First-principles data

tetragonal Co3Ta in I4/mmm, #139
functional: PET-OMat-S (machine-learned potential)
energy relative to the R-3m phase: 45.63 meV/atom